DFT results

We ran r2SCAN meta-GGA on Ag2ZnSnTe4 [I-42m] and found that its E_f is -0.25 eV atom⁻¹.
We ran r2SCAN+rVV10 on antimony-121 Mössbauer spectra of strontium lanthanum aluminum antimonide Sr₂LaAl₂Sb₄ [C2/m] and found that its ⟨δ⟩ relative to InSb is 0.68 mm/s.
We ran r2SCAN+rVV10 with HSE06 band edges on Pa-3 MgSe2(110) on Cc Cu2SiS3(010) and found that its valence band offset E_v(film) − E_v(substrate) is -0.408 eV and its conduction band offset E_c(film) − E_c(substrate) is -0.248 eV.
We ran r2SCAN with HSE06 band edges on Pb on Bi's site in LaBiCu2O2S2 [P4mm] and found that its (0/−) defect level above the top of the valence band is 0.02 eV and its (0/−) defect level below the bottom of the conduction band is 1.40 eV.
When the yttrium ruthenium bromide Y₇RuBr₁₂ [R3̄] is calculated with r2SCAN+rVV10, the Drude plasma energy ħΩ_p is 0.72 eV, the root mean square (RMS) electron velocity on the Fermi surface is 1.81 ×10⁵ m/s, the interconnect figure of merit ρλ is 177 ×10⁻¹⁶ Ω m², the minimum plasma frequency is 0.59 eV, the maximum plasma frequency is 0.78 eV and the resistivity × MFP along the best axis is 153 ×10⁻¹⁶ Ω m².
When CuTeSe₄ [P2/c] is calculated with r2SCAN+rVV10 (remark: metallic, and in good metals electrons carry most of the heat), the Pugh's ratio B/G is 2.32, the longitudinal sound velocity is 3.16 km s⁻¹, the transverse sound velocity is 1.66 km s⁻¹, the average acoustic velocity is 1.85 km s⁻¹, the Debye temp. is 188 K and the amorphous limit of the lattice thermal conductivity is 0.42 W m⁻¹ K⁻¹.
When the yttrium molybdenum gallium carbide Y₄Mo₂Ga₃C₃ [C2/c] is calculated with r2SCAN meta-GGA, the PDOS(E_F) of yttrium 4d orbitals per eV per atom of Y is 0.46, the PDOS(E_F) of molybdenum 4d orbitals per eV per atom of Mo is 0.87, the PDOS(E_F) of gallium 4s orbitals per eV per atom of Ga is 0.029, the PDOS(E_F) of gallium 4p orbitals per eV per atom of Ga is 0.28 and the PDOS(E_F) of carbon 2p orbitals per eV per atom of C is 0.18.
When Cu 2p in kesterite copper zinc germanium sulfide (reference: copper, in space group 225) is calculated with r2SCAN meta-GGA, the VBM-referenced binding energy (BE) is 932.34 eV, the shift in binding energy is -0.36 eV, the initial-state component of the XPS chemical shift is -1.30 eV and the final-state screening contribution to the chemical shift is 0.94 eV.
When monoclinic Cu2GeS3 [Cc] is calculated with r2SCAN meta-GGA, the root-mean-square displacement of Cu along one axis at 0 K is 0.052 Å, the root-mean-square displacement of Ge along one axis at 0 K is 0.041 Å and the root-mean-square displacement of S along one axis at 0 K is 0.050 Å.
We ran r2SCAN+rVV10 on Ni₂VTeSe₂ [P2₁/m] and found that its bulk modulus B is 32 GPa.
When a 2D sheet of InSbSeTe₂ [R3̄m] (2-layer) is calculated with HSE06+D3, the energy of cleavage is 0.24 J/m2.
We ran r2SCAN+SOC on CaGa2P2 [P63/mmc] (remark: The undoped crystal's own electrons and holes change the coefficient by 10 μV/K or more up to 10¹⁸ per cm³ at 600 K and up to 10¹⁹ at 900 K, and the second set's often at heavier doping and lower temperature too. Those values hang on the gap, and on giving electrons and holes the same relaxation time. r2SCAN usually makes a gap too narrow. HSE06 gives these bands a gap of 0.76 eV) and found that its intrinsic carrier conc. (T = 300 K) is 1.8e+15 cm⁻³, its intrinsic carrier conc. (T = 600 K) is 4.3e+17 cm⁻³ and its intrinsic carrier conc. (T = 900 K) is 3.6e+18 cm⁻³.
When BaMgInGa2 [I-4m2] is calculated with r2SCAN meta-GGA, the shear modulus G is 37.0 GPa, the tensile modulus is 87.5 GPa, the Poisson ratio is 0.18, the mass density is 5.44 g/cc, the bulk modulus −V(∂P/∂V) is 45.8 GPa and the universal anisotropy index A^U is 0.20.
When chalcopyrite-type CuPN₂(101) covered by tetragonal SnO(001) is calculated with r2SCAN+rVV10, the interfacial work of separation is 0.92 J/m2, the closest atomic contact across the interface is 2.21 Å and the interfacial dipole is -0.42 eV.
When Cu₃SbSe₄ [P4̄3m] is calculated with r2SCAN meta-GGA, the mass density is 5.76 g/cc, the E_hull (compound itself excluded from the hull) is -4 meV per atom, the E_coh is 3.27 eV atom⁻¹ and the DOS at the Fermi level is 0.26 per eV per atom. In experiments on Cu3SbSe4 (stannite type, I-42m), the density is 5.77 g/cm³ (298 K).
We ran r2SCAN meta-GGA on the praseodymium platinum boride PrPt₃B [P4mm] and found that its maximum phonon frequency is 582 cm⁻¹, its phonon band center is 179 cm⁻¹, its Debye temperature Θ_D based on the mean phonon frequency ⟨ω⟩ is 344 K, its widest phononic band gap is 188 cm⁻¹, its phonon zero-point energy E_ZP is 33.4 meV per atom and its specific heat at constant volume at 298 K is 0.155 J g⁻¹ K⁻¹.
We ran MACE-MPA-0 (machine-learned potential) on the magnesium aluminum hafnium oxide MgAl₂HfO₆ [R3] and found that its mean atomic volume is 10.0 Å3/atom.
When hexagonal Pd₂Ge(101̄0) on a trigonal SrMg₂N₂(101̄1) substrate is calculated with r2SCAN+rVV10 with HSE06 band edges (remark: this method failed a lab check: a barrier's change between two metals on one substrate), the barrier height Φ_Bn is 1.62 eV and the barrier height Φ_Bp is 1.33 eV.
We ran r2SCAN+rVV10 with HSE06 band edges on the orthorhombic LaOS(201)/trigonal Te(101̄0) heterointerface and found that its valence band offset E_v(film) − E_v(substrate) is -0.35 eV and its conduction band offset E_c(film) − E_c(substrate) is 1.76 eV.
We ran r2SCAN+rVV10 on cubic Ag₃PO₄(110) covered by orthorhombic Cu₂GeTe₃(010) and found that its closest atomic contact across the interface is 2.03 Å and its interfacial dipole is -0.73 eV.
We ran r2SCAN meta-GGA on SrGe₂P₂ [P4₂mc] (T = 300 K) and found that its 50% thermal conductivity accumulation frequency is 37 cm⁻¹ and its 90% thermal conductivity accumulation frequency is 112 cm⁻¹.
When BiFeO3 [C2/m] is calculated with r2SCAN+U, the splitting between the top valence band and the next same-spin band is 0.17 eV.
We ran r2SCAN+U on Cs₂Mo₃O(PO₄)(P₂O₇)₂ [P2₁/m] and found that its average atomic basin volume of cesium from Bader analysis is 37.7 Å³, its average atomic basin volume of molybdenum from Bader analysis is 11.4 Å³, its average atomic basin volume of phosphorus from Bader analysis is 2.8 Å³ and its average atomic basin volume of oxygen from Bader analysis is 16.3 Å³.
When Al₄(P₂S₆)₃ [C2] (T = 300 K) is calculated with r2SCAN+rVV10, the heat-carrier mean free path (median) is 81 nm, the median group velocity of heat-carrying phonons is 3.7 km s⁻¹ and the median lifetime of the phonons responsible for heat conduction is 19 ps.
We ran r2SCAN meta-GGA on intermetallic Ba₅Zn [C2/m] and found that its volume magnetization μ_0M is 0.017 T and its spin polarization ratio at the Fermi level is 1 %.
When InGaAs2 [Pmn21] is calculated with HSE06 hybrid DFT, the theoretical VBM–CBM gap is 0.75 eV. As measured, Ga0.5In0.5As (alloy) has a band gap of 0.8 eV (polycrystal, 100 K, direct, n = 5e16 to 2.5e18 cm-3, photoconductivity).
When LaRu₂PN [Cmcm] is calculated with r2SCAN meta-GGA, the dimensionless electron–phonon coupling (EPC) strength λ is 0.85, the relative contribution of the three lowest phonon branches to λ is 26 %, the superconducting transition temperature is 8.2 K, the T_c^aniso is 8.6 K, the McMillan T_c is 8.9 K and the T_c^AD is 9.4 K.
When the trigonal La₂O₃(0001)/TiSi2-type RuAl₂(001) heterointerface is calculated with r2SCAN+rVV10 with HSE06 band edges, the valence band offset E_v(film) − E_v(substrate) is -3.58 eV and the conduction band offset E_c(film) − E_c(substrate) is 1.10 eV.
When Cd₃ZnS₃Te [R3m] is calculated with PET-MAD-S 1.6 (machine-learned potential), the VRH shear modulus G is 18.50 GPa, the isotropic Young's modulus in the Voigt–Reuss–Hill (VRH) scheme is 50.00 GPa, the single-crystal elastic constant C11 is 83.73 GPa, the single-crystal elastic constant C12 is 40.57 GPa, the single-crystal elastic constant C13 is 40.58 GPa and the single-crystal elastic constant C33 is 93.22 GPa.
When Sr5Ca5Sb6 [Amm2] is calculated with r2SCAN+rVV10, the average partial charge on strontium by Bader partitioning is 1.27 e, the average partial charge on calcium by Bader partitioning is 1.37 e and the average partial charge on antimony by Bader partitioning is -2.09 e.
We ran r2SCAN meta-GGA on EuThGe₂O₇ [C2] and found that its m(Eu) is 6.70 Bohr magnetons.
When amorphous Al62Hf24Mg14 oxide is calculated with r2SCAN+rVV10 (remark: a learned potential made the glass; this method failed its lab check; its conductivities tend to be low), the harmonic (Allen-Feldman) thermal conductivity at 100 K is 0.415 W m⁻¹ K⁻¹, the harmonic (Allen-Feldman) thermal conductivity at 150 K is 0.649 W m⁻¹ K⁻¹, the harmonic (Allen-Feldman) thermal conductivity at 200 K is 0.833 W m⁻¹ K⁻¹, the harmonic (Allen-Feldman) thermal conductivity at 250 K is 0.971 W m⁻¹ K⁻¹, the harmonic (Allen-Feldman) thermal conductivity at 400 K is 1.20 W m⁻¹ K⁻¹ and the harmonic (Allen-Feldman) thermal conductivity at 500 K is 1.28 W m⁻¹ K⁻¹.